Formula & Space group & System & Method & Average Mössbauer isomer shift (IS) referenced to NpAl2 [mm/s] \\
\hline
K2FeNp3O12 & P-1 & 237Np Mössbauer spectrum & r2SCAN & -66 \\